Calculated properties

r²SCAN run on rutile TiO2 (space group P42/mnm) finished: unit-cell volume = 62.41 Å³, number of formula units Z = 2, volume per atom = 10.40 Å³
PBEsol run on trigonal ordered Si0.5Ge0.5 (space group P-3m1) finished: unit-cell volume = 85.08 Å³, number of atoms in the cell = 4
PBEsol run on monoclinic SnGeMnTe4 (space group Cm) finished: unit-cell volume (Z = 2) = 383.5 Å³
PBE run on orthorhombic iron tetraboride finished: unit-cell volume = 72.08 Å³, number of atoms in the cell = 10
PBEsol run on rhombohedral YSc4N5 (space group R-3m) finished: unit-cell volume (hexagonal axes) = 353.7 Å³, number of atoms in the cell = 30
PBE run on rhombohedral HgSnCO (space group R3m) finished: unit-cell volume (hexagonal axes) = 206.3 Å³, number of formula units Z = 3
r2SCAN+D3 run on full-Heusler Ni2TiIn finished: unit-cell volume = 219.5 Å³, number of atoms in the cell = 16, volume per atom = 13.72 Å³
r²SCAN run on hexagonal Nb3S4 (space group P6_3/m) finished: unit-cell volume (14 atoms) = 273.1 Å³
PET-OMAD-S (machine-learned potential) run on rhombohedral Nb3WS6 (space group R3) finished: unit-cell volume (hexagonal axes) = 514.0 Å³, number of formula units Z = 3, volume per atom = 17.13 Å³
MACE-MPA-0+D3(BJ) (machine-learned potential) run on monoclinic ordered InBr2I0.5Cl0.5 (space group Cm) finished: unit-cell volume (16 atoms) = 512.4 Å³
PBEsol, at 300 K with vibrations, on the crystal relaxed again in that run on geikielite (magnesium titanate) (space group R-3) finished: unit-cell volume (hexagonal axes) = 310.2 Å³, number of formula units Z = 6
r2SCAN+rVV10 run on orthorhombic Sr3Ga2N4 (space group Pnna) finished: unit-cell volume (36 atoms) = 574.2 Å³
r²SCAN run on tetragonal Sr2Al7Ge (space group P4/mmm) finished: unit-cell volume (20 atoms) = 440.2 Å³
r²SCAN run on rock-salt TmAs (space group Fm-3m) finished: unit-cell volume = 186.7 Å³, number of atoms in the cell = 8
r2SCAN+rVV10 run on monoclinic Hf3Sn5S12 (space group Pm) finished: unit-cell volume = 474.6 Å³, number of atoms in the cell = 20
PBEsol run on monoclinic NaTiSe2 (space group C2/c) (remark: doubtful: it relaxed to a cell whose proportions differ from the given one's by over 8%) finished: unit-cell volume (Z = 4) = 339.7 Å³
PBEsol run on orthorhombic Sc2AgZn (space group Pmma) finished: unit-cell volume (8 atoms) = 149.5 Å³
r2SCAN+U+rVV10 run on CuCo2Cl6 (space group C2/c) finished: unit-cell volume = 847.8 Å³, number of atoms in the cell = 36, volume per atom = 23.55 Å³
PET-MAD-S 1.6 (machine-learned potential) run on orthorhombic ordered SnS1.5Te0.5 (space group Imm2) finished: unit-cell volume = 628.3 Å³, number of atoms in the cell = 24
HSE12s run on cubic GaP2 (space group Pa-3) finished: unit-cell volume = 212.7 Å³, number of atoms in the cell = 12
PBEsol run on In3Al2N2As3 (space group R3m) finished: unit-cell volume (hexagonal axes, Z = 3) = 610.4 Å³, volume per atom = 20.35 Å³
r²SCAN run on tetragonal Sc2RuGa8 (space group P4/mmm) finished: unit-cell volume (11 atoms) = 185.5 Å³
HSE06+D3 run on rhombohedral LaF2I (space group R-3m) finished: unit-cell volume (hexagonal axes) = 539.0 Å³, number of atoms in the cell = 24
r²SCAN run on orthorhombic Ga2Al3Sb3As2 (space group Imm2) finished: unit-cell volume = 529.5 Å³, number of formula units Z = 2, volume per atom = 26.48 Å³
r²SCAN run on TeO2 (space group Fdd2) (remark: doubtful: it relaxed to a cell whose proportions differ from the given one's by over 8%) finished: unit-cell volume (24 atoms) = 380.1 Å³, volume per atom = 15.84 Å³
r2SCAN+rVV10 run on monoclinic K3CeCu2Cl9 (space group C2/m) finished: unit-cell volume = 780.9 Å³, number of formula units Z = 2
PET-OMat-S (machine-learned potential) run on trigonal CdZn2Te3 (space group P31m) finished: unit-cell volume = 380.5 Å³, number of formula units Z = 2
r²SCAN run on rhombohedral Er2MnAl3 (space group R-3m) finished: unit-cell volume (hexagonal axes) = 350.6 Å³, number of atoms in the cell = 18
vdW-DF-cx run on tetragonal RuGa3 (space group P4_2/mnm) finished: unit-cell volume = 284.8 Å³, number of atoms in the cell = 16
r²SCAN run on orthorhombic La2SnO (space group Cmcm) finished: unit-cell volume (Z = 4) = 443.2 Å³, volume per atom = 27.70 Å³
MACE-MPA-0 (machine-learned potential) run on triclinic Al3InGa2N6 (space group P1) finished: unit-cell volume (12 atoms) = 141.3 Å³
r²SCAN run on tetragonal AsVO4 (space group I4_1/amd) finished: unit-cell volume (Z = 4) = 285.9 Å³